GdScO$_2$ [R$\bar{3}$m, No. 166] by r²SCAN → unit cell volume (hexagonal axes) 208.6 Å³, number of formula units Z 3, volume per atom 17.38 Å³
bismuth diselenide [Ibam, No. 72] by SevenNet-l3i5 (machine-learned potential) (remark: doubtful) → volume of the unit cell (24 atoms) 675.1 Å³
CdB$_2$SiO$_6$ [R$\bar{3}$, No. 148] by GGA-PBEsol → unit-cell volume (hexagonal axes, 30 atoms) 274.7 Å³
TlCuPuSe$_3$ [Cmcm, No. 63] by r2SCAN+rVV10 → cell volume V (24 atoms) 615.1 Å³, volume per atom 25.63 Å³
BaMgAsF [P4/nmm, No. 129] by r²SCAN → unit cell volume (8 atoms) 185.7 Å³
Y$_5$PtTe$_4$ [I4/mmm, No. 139] by r²SCAN → conventional cell volume 568.6 Å³, number of atoms in the cell 20
La$_3$Ni$_2$B$_2$N$_3$ [I4/mmm, No. 139] by r²SCAN → volume of the conventional unit cell 281.2 Å³, number of atoms in the cell 20
elemental bismuth [P6/mmm, No. 191] by r2SCAN+rVV10 → unit cell volume (1 atom) 32.63 Å³
Sr$_2$Ni$_2$Ru$_2$Si$_3$Ge [C2, No. 5] by HSE12s+SOC → unit-cell volume (20 atoms) 349.3 Å³, volume per atom 17.46 Å³
WTiSeTe3 [P3m1] by DFT-LDA → unit cell volume (Z = 1) 138.8 Å³
Sr$_2$RuGa [R3m, No. 160] by PET-OMAD-S (machine-learned potential) → unit cell volume (hexagonal axes, 12 atoms) 386.7 Å³, volume per atom 32.22 Å³
rhombohedral vanadium molybdenum chromium germanide (VMoCr2Ge) [#160] by r²SCAN → unit cell volume (hexagonal axes, 15 atoms) 202.7 Å³, volume per atom 13.51 Å³